Calculated properties

Task: estimate the r²SCAN+D3(BJ) result for C₆H₁₁NO₂ (P-1).
Answer: electron effective mass 2.40 m_e

Q: What does r²SCAN+rVV10 give for Ba2Sr2Sb2O (I4/mmm)?
A: The energy above hull is 0.0 meV/atom, the cohesive energy is 4.28 eV/atom, the density is 5.15 g/cm³ and the formation energy with spin-orbit coupling is -1.884 eV/atom.

Task: estimate the DFT-r2SCAN result for BiTiS2 (R-3m).
Answer: unscreened plasma energy of free electrons 5.35 eV, least unscreened plasma energy over polarisations 4.13 eV, lowest plasmon 7.51 eV, plasmonic quality −ε1/ε2 at 633 nm 0.21, sunlight absorbed by an opaque piece 42 % and daylight through a 10 nm film 45 %

Q: What does the RPA on the volume (on r²SCAN's orbitals) give for Sr3Au8 (Immm)?
A: The volume by the RPA is 23.78 Å³ per atom.

Q: What does DFT-r2SCAN give for perovskite potassium trifluorocobaltate(II) (Pm-3m)?
A: The formation energy is -2.6 eV/atom.

Task: estimate the DFT-r2SCAN result for Al₃NbO₆ (P-1).
Answer: density 4.79 g/cm³, energy above competing phases 105 meV/atom and cohesive energy 6.45 eV/atom

Task: estimate the r²SCAN+U result for CaCr₂O₆ (C2/m).
Answer: nearest neighbours (Cr–O) 1.59 Å and nearest neighbours (Ca–O) 2.34 Å

Q: What does DFT-r2SCAN give for C15 LaMg₂?
A: The bulk modulus is 37 GPa.